Calculated properties

P6/mmm YGa2(11-20) on Pnma BaCl2(001) was studied in r2SCAN+rVV10, where its shortest distance across equals 2.83 Å and its interface dipole equals 1.35 eV. Ba2Ir3CuSb4 (space group P-4m2, No. 115) was studied in DFT-r2SCAN, where its states at the Fermi level per eV per atom of its element (Ba 5d) equals 0.40, its states at the Fermi level per eV per atom of its element (Ir 5d) equals 0.62, its states at the Fermi level per eV per atom of its element (Cu 3d) equals 0.15, its states at the Fermi level per eV per atom of its element (Sb 5s) equals 0.039 and its states at the Fermi level per eV per atom of its element (Sb 5p) equals 0.41. Mg3Zn2In (space group Cmmm, No. 65) was studied in DFT-r2SCAN, where its interband ε2 (0.5 eV) equals 122, its interband ε2 (0.75 eV) equals 70, its interband ε2 (1 eV) equals 27, its interband ε2 (1.25 eV) equals 16, its interband ε2 (1.5 eV) equals 10 and its interband ε2 (2 eV) equals 12. Within PET-OMat-S (machine-learned potential), HfTaPt4 (space group Pmmm, No. 47) is found to have a bulk modulus of 215 GPa. In3AlGa2P3Sb3 (space group P31m, No. 157) was studied in DFT-r2SCAN, where its calculated band gap equals 0.33 eV. Within r2SCAN+rVV10, BaCaMgAs2 (space group Cmc21, No. 36) (for T = 300 K) is found to have a lattice thermal conductivity of 2.3 W/(m K), an isotopically pure lattice thermal conductivity of 2.3 W/(m K), a lattice thermal conductivity in 100 nm grains of 1.6 W/(m K), a lattice thermal diffusivity of 1.6 mm²/s, an isochoric heat capacity of 1.41 MJ/(m³ K) and a heat capacity weighted anharmonic linewidth percent of frequency of 1.5. TiNb14Al (space group P4/mmm) was studied in DFT-r2SCAN, where its absorption of a small sphere in water (400 to 700 nm) equals 14 μm²/μm³ and its absorption of a small sphere in water (700 to 1350 nm) equals 3.2 μm²/μm³. Within r2SCAN+rVV10, amorphous Ge31S50Se19 (remark: a learned potential made the glass; this method failed its lab check; its conductivities tend to be low) is found to have a Allen-Feldman thermal conductivity (100 K) of 0.150 W/(m K), a Allen-Feldman thermal conductivity (150 K) of 0.166 W/(m K), a Allen-Feldman thermal conductivity (200 K) of 0.175 W/(m K), a Allen-Feldman thermal conductivity (250 K) of 0.180 W/(m K), a Allen-Feldman thermal conductivity (400 K) of 0.187 W/(m K) and a Allen-Feldman thermal conductivity (500 K) of 0.188 W/(m K).